Formula	Space group	Method	Result
CrB-type niobium monoboride	Cmcm	PBE	volume of the conventional unit cell 91.76 Å³; number of formula units Z 4
Na2OsF7	P63mc	r2SCAN	unit cell volume (40 atoms) 554.0 Å³
orthorhombic tungsten monoboride	-	N12	cell volume V 83.74 Å³; number of atoms in the cell 8; volume per atom 10.47 Å³
L12 Ag3In	-	PBE	unit-cell volume 75.98 Å³; number of formula units Z 1
RaCN2	I4/mcm	r2SCAN+rVV10	volume of the conventional unit cell (Z = 4) 277.4 Å³
Zn2AlPN4	Pmn21	HSE06	cell volume V 166.4 Å³; number of atoms in the cell 16
Fe3PdNi6	P21/m	PBEsol	cell volume 222.4 Å³; number of atoms in the cell 20; volume per atom 11.12 Å³
BaZnSi	P63/mmc	PBEsol	conventional cell volume (6 atoms) 155.1 Å³